First-principles data

compound & space group & experimental value & functional & frequency-pressure slope of the highest phonon mode [cm-1/GPa] & Grüneisen constant of the highest-frequency vibration & γ_min for phonon modes with ω ≥ 50 cm-1 & modulus of volume elasticity [GPa] \\
\hline
ScCu2 & I4/mmm & - & DFT-r2SCAN & 3.8 & 1.61 & 1.41 & 112 \\
cubic Fe₇Ir intermetallic & Im-3m, No. 229 & - & DFT-r2SCAN & 3.3 & 2.05 & 1.0 & 193 \\
tetragonal In₂TeSe₄ & I4/m, No. 87 & - & r2SCAN+rVV10 & 4.4 & 0.45 & -0.5 & 25 \\
orthorhombic PdP₂O₆ & Pmna, No. 53 & - & DFT-r2SCAN & 1.4 & 0.03 & -0.11 & 28 \\
orthorhombic ordered Hg₀.₇₅Cd₀.₂₅Se & Pmn2₁, No. 31 & - & r2SCAN+rVV10 & 6.1 & 1.72 & 0.9 & 53 \\
tetragonal Pd₄Se (palladium selenide) & P-42₁c, No. 114 & - & DFT-r2SCAN & 3.2 & 2.22 & 1.3 & 149 \\
cubic NiAsSe & P2₁3, No. 198 & - & DFT-r2SCAN & 3.9 & 1.71 & 0.5 & 109 \\
cubic NdTe (neodymium monotelluride) & Fm-3m, No. 225 & - & r2SCAN+rVV10 & 4.6 & 2.00 & 2.0 & 65 \\
L10 platinum manganese & - & - & DFT-r2SCAN & 3.0 & 2.45 & 2.11 & 180 \\
tetragonal Y₅Ni₂Bi intermetallic & I4/mcm, No. 140 & - & DFT-r2SCAN & 3.7 & 1.40 & 0.6 & 62 \\
chalcopyrite silver aluminum telluride & - & - & r2SCAN+rVV10 & 7.2 & 1.13 & -0.3 & 50 \\
Gd2S3-type yttrium oxide & Pnma, No. 62 & Y2O3 (Ia-3): bulk modulus 143 GPa & DFT-r2SCAN & 4.3 & 1.10 & 0.61 & 153 \\